the Bethe-Salpeter equation (on r²SCAN's bands) predicts that Zr2(PO4)2(SO4) (zirconium phosphate sulfate) (space group Pc) has a binding energy of the lowest singlet exciton by the Bethe-Salpeter equation of 1.678 eV, a height of the lowest singlet exciton above the lowest triplet of 47.4 meV, a best-polarised oscillator strength of the first bright exciton of 0.4 per nm³, a total oscillator strength of the first bright exciton of 0.13 per nm³, a separation of the lowest singlet from the first that isn't dark of 97 meV and a height of the first bright exciton above the lowest singlet of 451 meV.